r²SCAN+rVV10 with HSE06 band edges run on Mo0.25W0.75Se2/MoSeTe vdW heterojunction (remark: this method failed a lab check: barrier for holes) finished: Ev(MoSeTe) - Ev(Mo0.25W0.75Se2) = 0.320 eV
r²SCAN+rVV10 with HSE06 band edges run on TeO2 on WSe2 (remark: this method failed a lab check: barrier for holes) finished: Ev(WSe2) - Ev(TeO2) = 1.403 eV
r²SCAN+rVV10 with HSE06 band edges run on PtSSe/PtTeS vdW heterojunction (remark: this method failed a lab check: barrier for holes) finished: Ev(PtTeS) - Ev(PtSSe) = -0.261 eV
r²SCAN+rVV10 with HSE06 band edges run on CH/Mo0.5W0.5S2 vdW heterojunction (remark: this method failed a lab check: barrier for holes) finished: Ev(Mo0.5W0.5S2) - Ev(CH) = -0.681 eV
r²SCAN+rVV10 with HSE06 band edges run on BN/GaS vdW heterojunction (remark: this method failed a lab check: barrier for holes) finished: Ev(GaS) - Ev(BN) = -0.0985 eV
r²SCAN+rVV10 with HSE06 band edges run on BN/Mo0.25W0.75Te2 vdW heterojunction (remark: this method failed a lab check: barrier for holes) finished: Ev(Mo0.25W0.75Te2) - Ev(BN) = 1.93 eV
r²SCAN+rVV10 with HSE06 band edges run on PtSe2/MoS2 vdW heterojunction (remark: this method failed a lab check: barrier for holes) finished: Ev(MoS2) - Ev(PtSe2) = -0.359 eV
r²SCAN+rVV10 with HSE06 band edges run on arsenene/PtO2 vdW heterojunction (remark: this method failed a lab check: barrier for holes) finished: Ev(PtO2) - Ev(arsenene) = -2.28 eV
r²SCAN+rVV10 with HSE06 band edges run on WS2/HgI2 vdW heterojunction (remark: this method failed a lab check: barrier for holes) finished: Ev(HgI2) - Ev(WS2) = -0.594 eV
r²SCAN+rVV10 with HSE06 band edges run on MoSi2N4/GaS vdW heterojunction (remark: this method failed a lab check: barrier for holes) finished: Ev(GaS) - Ev(MoSi2N4) = -0.842 eV
r²SCAN+rVV10 with HSE06 band edges run on In2Se3-tet on PtTeSe (remark: this method failed a lab check: barrier for holes) finished: Ev(PtTeSe) - Ev(In2Se3-tet) = -0.0780 eV
r²SCAN+rVV10 with HSE06 band edges run on Mo0.5W0.5Te2/PtSSe vdW heterojunction (remark: this method failed a lab check: barrier for holes) finished: Ev(PtSSe) - Ev(Mo0.5W0.5Te2) = -1.07 eV
r²SCAN+rVV10 with HSE06 band edges run on WTeS on MgPSe3 (remark: this method failed a lab check: barrier for holes) finished: Ev(MgPSe3) - Ev(WTeS) = -0.576 eV
r²SCAN+rVV10 with HSE06 band edges run on WSeS on ZrSe2 (remark: this method failed a lab check: barrier for holes) finished: Ev(ZrSe2) - Ev(WSeS) = -0.0654 eV
r²SCAN+rVV10 with HSE06 band edges run on MoSe2/InSe vdW heterojunction (remark: this method failed a lab check: barrier for holes) finished: Ev(InSe) - Ev(MoSe2) = -0.820 eV
r²SCAN+rVV10 with HSE06 band edges run on PbI2/PtSeTe vdW heterojunction (remark: this method failed a lab check: barrier for holes) finished: Ev(PtSeTe) - Ev(PbI2) = 1.97 eV
r²SCAN+rVV10 with HSE06 band edges run on WTeS/MoTe2 vdW heterojunction (remark: this method failed a lab check: barrier for holes) finished: Ev(MoTe2) - Ev(WTeS) = 0.868 eV
r²SCAN+rVV10 with HSE06 band edges run on PdS2/GaSe vdW heterojunction (remark: this method failed a lab check: barrier for holes) finished: Ev(GaSe) - Ev(PdS2) = -0.134 eV
r²SCAN+rVV10 with HSE06 band edges run on PbI2/PtO2 vdW heterojunction (remark: this method failed a lab check: barrier for holes) finished: Ev(PtO2) - Ev(PbI2) = -1.370 eV
r²SCAN+rVV10 with HSE06 band edges run on PdSe2/In2Se3-tet vdW heterojunction (remark: this method failed a lab check: barrier for holes) finished: Ev(In2Se3-tet) - Ev(PdSe2) = 0.424 eV
r²SCAN+rVV10 with HSE06 band edges run on MoSi2N4 on InSe (remark: this method failed a lab check: barrier for holes) finished: Ev(InSe) - Ev(MoSi2N4) = -0.465 eV
r²SCAN+rVV10 with HSE06 band edges run on Bi2Te3/SnS2 vdW heterojunction (remark: this method failed a lab check: barrier for holes) finished: Ev(SnS2) - Ev(Bi2Te3) = -1.58 eV
r²SCAN+rVV10 with HSE06 band edges run on ZrS2/Mo0.25W0.75Se2 vdW heterojunction (remark: this method failed a lab check: barrier for holes) finished: Ev(Mo0.25W0.75Se2) - Ev(ZrS2) = 1.58 eV
r²SCAN+rVV10 with HSE06 band edges run on ZrNBr on WSi2N4 (remark: this method failed a lab check: barrier for holes) finished: Ev(WSi2N4) - Ev(ZrNBr) = 1.340 eV
r²SCAN+rVV10 with HSE06 band edges run on ZrSSe/PtTeSe vdW heterojunction (remark: this method failed a lab check: barrier for holes) finished: Ev(PtTeSe) - Ev(ZrSSe) = 0.619 eV